Simulation summary

## orthorhombic BaAu<sub>2</sub>GeSe<sub>4</sub> in I222
r²SCAN+rVV10 results
vibrational entropy S<sub>vib</sub> at T = 50 K: 77.6 J/(mol K)
vibrational entropy S<sub>vib</sub> at T = 100 K: 163.2 J/(mol K)
vibrational entropy S<sub>vib</sub> at T = 200 K: 280.0 J/(mol K)
vibrational entropy S<sub>vib</sub> at T = 298 K: 354.4 J/(mol K)
vibrational entropy S<sub>vib</sub> at T = 600 K: 491.2 J/(mol K)
vibrational entropy S<sub>vib</sub> at T = 1000 K: 592.8 J/(mol K)